Crystal; Space group; Method; Remark; Result
HgCd2S3 (mercury cadmium sulfide); Cmc21; r²SCAN and r²SCAN+rVV10; signs depend on the cell's orientation; "electronic contribution to the electro-optic coefficient r33 2.62 pm/V; electronic contribution to the electro-optic coefficient r23 -1.48 pm/V; electronic contribution to the electro-optic coefficient r42 -1.45 pm/V; electronic contribution to the electro-optic coefficient r51 -1.38 pm/V; electronic contribution to the electro-optic coefficient r13 -1.41 pm/V"
Mg2Sn2As3P; C2; r²SCAN and r²SCAN+rVV10; signs depend on the cell's orientation; "electronic contribution to the electro-optic coefficient r61 -3.43 pm/V; electronic contribution to the electro-optic coefficient r43 3.18 pm/V; electronic contribution to the electro-optic coefficient r12 -3.28 pm/V; electronic contribution to the electro-optic coefficient r32 3.06 pm/V; electronic contribution to the electro-optic coefficient r41 2.90 pm/V; electronic contribution to the electro-optic coefficient r63 2.58 pm/V"
ordered Mg0.125Cd0.875Te; F-43m; r²SCAN and r²SCAN+rVV10; signs depend on the cell's orientation; electronic contribution to the electro-optic coefficient r41 -4.38 pm/V